Formula & Symmetry & Functional & Result \\
\hline
tetragonal HfVCSi & P4/mmm, #123 & DFT (PBEsol) & volume of the unit cell (4 atoms) 55.21 Å³; volume per atom 13.80 Å³ \\
EuPd2Bi2 & P4/nmm & r2SCAN meta-GGA & unit-cell volume (Z = 2) 251.1 Å³; volume per atom 25.11 Å³ \\
trigonal HfAlSi & P3₂12, #153 & N12 & unit cell volume (9 atoms) 150.5 Å³ \\
tetragonal TaNiGe₂ & P4/mmm, #123 & r2SCAN meta-GGA & cell volume 58.17 Å³; number of formula units Z 1 \\
Sc16RhGa6Al9 & Fm-3m & r2SCAN meta-GGA & unit-cell volume 2406 Å³; number of atoms in the cell 128; volume per atom 18.80 Å³ \\
InGa2Al3N6 & P31m & DFT (PBE) & unit cell volume 142.9 Å³; number of formula units Z 1 \\
tetragonal ordered Ga₀.₇₅Al₀.₂₅P & I4̄2m, #121 & DFT (PBEsol) & volume of the conventional unit cell 323.3 Å³; number of atoms in the cell 16 \\
triclinic Cs₂Cd₃Zr₂S₈ & P1̄, #2 & r2SCAN+rVV10 & volume of the conventional unit cell (Z = 1) 428.8 Å³; volume per atom 28.59 Å³ \\